[dielectric-dependent PBE0] amorphous AlLaO3/Ge (remark: a learned potential made the glass; this method failed its lab check): computed insulator gap = 6.142 eV